stannite Cu2CdGeSe4 (I-42m)
functional: HSE06
calculated energy separation between the highest filled and lowest empty states: 0.922 eV

kesterite copper zinc tin sulfide
functional: LDA
calculated energy separation between the highest filled and lowest empty states: 0.115 eV
calculated largest gap near EF: 0.305 eV

Cu2Sb4Sr3Zn2 (P-3m1)
functional: HSE03
calculated energy separation between the highest filled and lowest empty states: 0.000 eV

GaMg2O8Sc3 (Cm), nitrogen replacing oxygen (N(O)) (site 5 of 8), 1-in-16 replacement
functional: HSE06
calculated energy separation between the highest filled and lowest empty states: 2.413 eV
total spin magnetic moment of the cell: 1 μB
largest local spin magnetic moment μ_spin: 0.547 μB